DFT results

Y6RhZn (I4/mmm) was studied in r2SCAN, where its hull distance equals 88 meV atom⁻¹, its cohesive energy equals 4.23 eV per atom, its total density of states (TDOS) at EF equals 0.73 per eV per atom, its Sommerfeld parameter γ from the bare DOS at EF equals 13.76 mJ/(mol K²) and its crystal density equals 5.29 g/cm³.
Within r2SCAN, Zr2Ir2Al (Immm) is found to have a hull distance of 53 meV atom⁻¹, a cohesive energy of 6.79 eV per atom, a total density of states (TDOS) at EF of 0.69 per eV per atom, a Sommerfeld parameter γ from the bare DOS at EF of 8.10 mJ/(mol K²), a crystal density of 10.92 g/cm³ and a DFT+SOC formation energy of -0.947 eV per atom.